Calculated properties

compound  space group  case  theory  remark  result
BaIrP  P2₁3  mobile holes (h⁺)  HSE06 + spin-orbit coupling  -  Seebeck coefficient at 900 K and a carrier concentration of 1e+18 cm⁻³ 11 μV K⁻¹; Seebeck coefficient at 900 K and a carrier concentration of 1e+19 cm⁻³ 11 μV K⁻¹; Seebeck coefficient at 900 K and a carrier concentration of 1e+20 cm⁻³ 11 μV K⁻¹; Seebeck coefficient at 900 K and a carrier concentration of 1e+21 cm⁻³ 14 μV K⁻¹
Sr₂CaAs₂  Ibam  calculated at 600 K  r2SCAN+rVV10  -  cubic force at classical thermal amplitudes (% of harmonic) 26; percentage of the inverse lifetime of heat-carrying phonons due to four-phonon collisions 23; Wigner coherence term as a percentage of total κ_L 27
CaIn₂S₄  Cccm  Li(Ca) defect  r2SCAN with HSE06 band edges  further charges may be stable  charge-state transition level (0/-) referenced to the VBM 0.52 eV; charge-state transition level (0/-) under the CBM 2.59 eV
TiRhPdCu  Pmmm  -  DFT (r2SCAN)  -  CIE 1976 lightness 86; a* value -2; b* 1; chroma (C*_ab) 2
HfZrTiNi2Pd2As4  Pm  -  DFT (r2SCAN)  -  magnitude of the Zr quadrupole coupling constant 22.7 MHz; Zr NQR frequency ν_NQR (highest line) 6.40 MHz; main component V_zz of the EFG tensor at Ti -2.36 ×10²¹ V/m²; EFG asymmetry parameter η at the Ti site 0.58; magnitude of the Ti quadrupole coupling constant 14.1 MHz; Ti NQR frequency ν_NQR (highest line) 2.91 MHz
CSi₃  P6̄m2  (0001) in-plane biaxial strain of +2.25%, no out-of-plane cell relaxation  GFN1-xTB (tight binding)  -  minimum optical phonon frequency ω_min at the Γ point (imaginary modes negative) 90.17 cm-1
Pb₂Bi₂Se₅  P3̄m1  -  r2SCAN+rVV10  -  ΔE_f -0.54 eV atom⁻¹
P-6m2 TaN(11-20) on R-3m Sr3V2O8(0001)  -  -  r2SCAN+rVV10  this method failed a lab check: work of separation  ideal work of separation 2.36 J/m^2
YbIrIn5  P4/mmm  (100) surface, ending in YbIrIn2 over 3 In and, on the other side, ending in 3 In over YbIrIn2  DFT (r2SCAN)  -  average surface energy 0.99 J/m^2; directionally averaged mean tensile surface stress f 1.4 N/m
Y₂AuSn₃  Fmmm  -  DFT (r2SCAN)  -  DOS at E_F with SOC 0.43 per eV per atom
Sc₄PdPt₂Au  R3̄m  -  DFT (r2SCAN)  -  theoretical band gap including spin-orbit coupling 0.00 eV
Ca₂SCl₂  P3̄m1  -  PET-OMAD-S+D3(BJ) (machine-learned potential)  without LO-TO splitting  highest Γ-point phonon frequency 296 cm-1
CaZnSi2N4  I-4  -  DFT (PBEsol)  -  static relative permittivity 12.3
Cs₂TlFeO₄  I4̄  -  r2SCAN+U  -  basal-plane hole effective mass 11 m0; effective hole mass along the crystallographic c axis 17 m0
Ba₄AgZr₃O₁₂  Im3̄m  -  DFT (r2SCAN)  -  average volume of silver atoms by Bader partitioning 11.7 Å^3; average volume of barium atoms by Bader partitioning 22.4 Å^3; average volume of zirconium atoms by Bader partitioning 9.8 Å^3; average volume of oxygen atoms by Bader partitioning 13.5 Å^3
Ba₁₂CaAg₅  Immm  -  DFT (r2SCAN)  -  energy above the hull (EAH) 19 meV/atom; cohesive energy E_c 2.41 eV atom⁻¹; crystal density 4.30 g/cm^3